Computed values

1. AlBaF6 in R-3m: r²SCAN S_vib(50 K) 24.8 J/(mol K), S_vib(100 K) 73.6 J/(mol K), S_vib(200 K) 158.4 J/(mol K), S_vib(298 K) 222.4 J/(mol K), S_vib(600 K) 350.4 J/(mol K), S_vib(1000 K) 449.6 J/(mol K)